First-principles data

compound & symmetry & theory & lowest q = 0 optical phonon frequency ν$_{opt}$ (minus sign if imaginary) [1/cm] \\
\hline
FrLiHgS2 & I-4m2 & PBEsol & 40.39 \\